FeB-type titanium monoboride by GGA-PBEsol → unit cell volume (8 atoms) 83.22 Å³
wurtzite cadmium sulphide (No. 186) by GGA-PBEsol → conventional cell volume (Z = 2) 99.27 Å³
monoclinic ordered HfTaSeTe<sub>2.5</sub>S<sub>0.5</sub> (No. 8) by r2SCAN+rVV10 (remark: doubtful: the cells may differ in a second way, such as a distortion that only some of them made, so their differences needn't come from the stated change) → cell volume V 644.2 Å³, number of atoms in the cell 24
tetragonal ordered Zn<sub>0.5</sub>Cd<sub>0.5</sub>Te (No. 115) by GGA-PBEsol → cell volume (4 atoms) 123.9 Å³
monoclinic SiGeAs<sub>2</sub>O (No. 4) by r²SCAN → cell volume (Z = 2) 209.8 Å³, volume per atom 20.98 Å³
TiHfCP (P4/mmm) by GGA-PBE → unit cell volume 57.55 Å³, number of atoms in the cell 4
rhombohedral Ti<sub>3</sub>W(PO<sub>4</sub>)<sub>6</sub> (No. 146) by r2SCAN+U+rVV10 → unit cell volume (hexagonal axes, Z = 3) 1349 Å³
tetragonal zirconium germanate (No. 119) by rigid-ion Morse (force field) (remark: doubtful: it relaxed to a cell whose proportions differ from the given one's by over 8%) → cell volume V (Z = 2) 147.9 Å³